DFT results

[PET-MAD-S 1.6 (machine-learned potential)] Rb2Pd3Te4 (Fddd): cell volume = 2317 Å³, number of formula units Z = 8